{"formula": "monoclinic perovskite BiScO3", "xc": "G₀W₀@r2SCAN", "hole complexity factor (G0W0)": 1.7, "G0W0 hole effective mass along the lightest direction [m_e]": 2.63, "hole mass mh at the G_0W_0 level (max. over directions) [m_e]": 4.99, "assured p-type complexity factor calculated with G0W0": 1.7, "assured hole DOS mass mdh from single-shot GW [m_e]": 4.22}
{"formula": "chalcopyrite ZnSiAs2", "xc": "G₀W₀@r2SCAN", "hole complexity factor (G0W0)": 0.9, "G0W0 hole effective mass along the lightest direction [m_e]": 0.29, "hole mass mh at the G_0W_0 level (max. over directions) [m_e]": 0.41, "assured p-type complexity factor calculated with G0W0": 0.9, "assured hole DOS mass mdh from single-shot GW [m_e]": 0.33}